{"formula": "Ca4IrAg", "sg": "#15", "xc": "r2SCAN", "resistivity times mean free path along worst axis [×10⁻¹⁶ Ω m²]": 32.8}
{"formula": "Ca3AsBr3", "sg": "#221", "xc": "r2SCAN+rVV10 and r2SCAN", "electron Frohlich coupling": 1.80, "electron polaron binding [meV]": 52, "electron polaron mass [m_e]": 0.70, "hole Frohlich coupling": 1.78, "hole polaron binding [meV]": 51, "hole polaron mass [m_e]": 0.73}
{"formula": "chalcopyrite silver aluminum selenide", "sg": "#122", "case": "Ag vacancy defect (Vac_Ag), at the allowed chemical potentials that minimize its formation energy", "xc": "r2SCAN with HSE06 band edges", "formation energy with Fermi level at valence band top (charge 0) [eV]": 0.94, "formation energy with Fermi level at valence band top (charge -1) [eV]": 1.06}
{"formula": "TlBiW2O8", "sg": "C2/c", "xc": "r2SCAN", "electron mass (at 17° from the normal to the ab plane) [m_e]": 0.78, "electron mass (along b) [m_e]": 1.4, "electron mass (at 17° from a) [m_e]": 1.4}
{"formula": "VNi2Ge", "sg": "#139", "xc": "PET-OMat-S (machine-learned potential)", "elastic constant C44 [GPa]": 46.46, "Poisson's ratio (Hill average)": 0.385, "longitudinal speed of sound in a polycrystal [km/s]": 5.504, "transverse speed of sound in a polycrystal [km/s]": 2.378, "elastic Debye temperature [K]": 347.6}
{"formula": "Mg2TeSe", "sg": "#122", "case": "Li substituting for Mg (Li_Mg)", "xc": "DD-RSH-CAM", "remark": "further charges may be stable", "transition level above valence band (+1/-1) [eV]": 1.11, "transition level below conduction band (+1/-1) [eV]": 2.91}
{"formula": "PtGaS", "sg": "P21", "xc": "r2SCAN shifted to the HSE06 gap", "refractive index at 589 nm (at 16° from c)": 3.29, "refractive index at 589 nm (at 41° from a)": 4.11, "refractive index at 589 nm (along b)": 4.32}
{"formula": "MgHfB4", "sg": "#71", "xc": "r2SCAN", "energy of formation [eV/atom]": -0.6}
{"formula": "BaPdGaAl", "sg": "#160", "xc": "r2SCAN", "electrons per atom (filled shells, Ga 4p)": 2.5, "band centre from the Fermi level (filled shells, Ga 4p) [eV]": -2.53, "electrons per atom (filled shells, Al 3p)": 2.3, "band centre from the Fermi level (filled shells, Al 3p) [eV]": -2.78}
{"formula": "KBi2NbSe6", "sg": "#12", "xc": "LC-ωPBE", "remark": "doubtful", "computed smallest direct gap [eV]": 5.106}
{"formula": "LaPtH5", "sg": "#15", "xc": "r2SCAN", "interband ε2 (0.5 eV)": 8.5, "interband ε2 (0.75 eV)": 6.1, "interband ε2 (1 eV)": 4.9, "interband ε2 (1.25 eV)": 5.0, "interband ε2 (1.5 eV)": 4.8, "interband ε2 (2 eV)": 4.7}
{"formula": "gray arsenic", "sg": "#166", "case": "ultrathin sheet, 1L nanosheet", "xc": "r2SCAN+D3(BJ)", "surface ionization energy [eV]": 5.7}
{"formula": "F-43m boron arsenide (110) with a Pm-3m Ca3BiN(110) overlayer", "xc": "r2SCAN+rVV10", "shortest distance across [Å]": 2.99}
{"formula": "TiRuAs", "sg": "Ima2", "xc": "r2SCAN", "electrons per atom (filled shells, As 4p)": 3.7, "band centre from the Fermi level (filled shells, As 4p) [eV]": -5.13}
{"formula": "Mn2Pd2PtCu2", "sg": "#12", "xc": "r2SCAN", "states at the Fermi level per eV per atom of its element (Mn 3d)": 0.25, "states at the Fermi level per eV per atom of its element (Pd 4d)": 0.29, "states at the Fermi level per eV per atom of its element (Pt 5d)": 0.31, "states at the Fermi level per eV per atom of its element (Cu 3d)": 0.14}
{"formula": "Cs2Te3", "sg": "#36", "case": "I substituting for Te (I_Te), Wyckoff site 8b, x = 0.25, y = 0.33, z = 0.85, growth conditions minimizing the defect formation energy", "xc": "r2SCAN+rVV10 with HSE06 band edges", "remark": "further charges may be stable", "formation energy with Fermi level at valence band top (charge +1) [eV]": -0.11, "formation energy with Fermi level at valence band top (charge 0) [eV]": 0.57, "formation energy with Fermi level at valence band top (charge -1) [eV]": 1.86}